{"compound": "PbThI6", "space_group": "#149", "method": "HSE06 with spin-orbit coupling", "Rashba spin-orbit coupling parameter at the top of the valence band in HSE06 [eV Å]": 0.64, "overall single-axis fraction of the CBM spin texture (HSE06) [%]": 69, "direct–fundamental bandgap difference ΔE_g in HSE06 with SOC [eV]": 0.03, "HSE06-calculated overall uniaxial share of spin polarisation at the valence band edge [%]": 50, "valley splitting at the valence band maximum (HSE06) [meV]": 0.000}